Calculated properties

Na3CrF6 [R3]
functional: r2SCAN+U
unit cell volume (hexagonal axes, Z = 3): 378.6 Å³

IrCo$_2$ intermetallic [C2/m]
functional: PBE
unit cell volume: 147.6 Å³
number of formula units Z: 4

ZrNi$_2$Cd$_3$ intermetallic [P6/mmm]
functional: LDA
volume of the conventional unit cell: 99.87 Å³
number of formula units Z: 1

La2Sb [I4/mmm]
functional: PET-MAD-S 1.6 (machine-learned potential)
cell volume V (Z = 4): 393.9 Å³
volume per atom: 32.83 Å³

SrNi2P4 [Fddd]
functional: r2SCAN
cell volume V: 933.5 Å³
number of formula units Z: 8

CdZnSe$_2$ (cadmium zinc selenide) [P$\bar{4}$m2]
functional: PET-OMAD-S (machine-learned potential)
cell volume V: 100.5 Å³
number of atoms in the cell: 4

MgIn3 [Pm-3m]
functional: r2SCAN
volume of the conventional unit cell (4 atoms): 96.77 Å³

moganite (O$_2$Si)
functional: MACE-MPA-0 (machine-learned potential)
unit cell volume: 495.2 Å³
number of formula units Z: 12

cubic F$_3$RbZn
functional: r2SCAN+D4
volume of the unit cell: 68.84 Å³
number of formula units Z: 1

zinc-blende CoN
functional: PET-OMAD-S (machine-learned potential)
unit cell volume (Z = 4): 73.75 Å³

elpasolite F$_6$InK$_2$Na
functional: HSE06
cell volume (40 atoms): 641.7 Å³

CaZrO (calcium zirconium oxide) [P3m1]
functional: r2SCAN
unit cell volume: 1337 Å³
number of formula units Z: 26